DFT results

compound; space group; case; functional; 50% thermal conductivity accumulation frequency [cm^-1]; 90% thermal conductivity accumulation frequency [cm^-1]
Al2Sr3N4; Pnna; 300 K; r2SCAN; 70; 410
SrLa2Se4; Fd-3m; at 600 K; r2SCAN+rVV10; 29; 106